Pt2Ga3 [P-3m1] by r2SCAN => unit-cell volume (Z = 1) 81.79 Å³